First-principles data

Within r2SCAN, orthorhombic cerium thioborate (CeBS3) (Pna2_1, no. 33) (at T = 300 K) is found to have a frequency below which heat is carried in 100 nm grains (50%) of 46 cm-1 and a frequency below which heat is carried in 100 nm grains (90%) of 117 cm-1.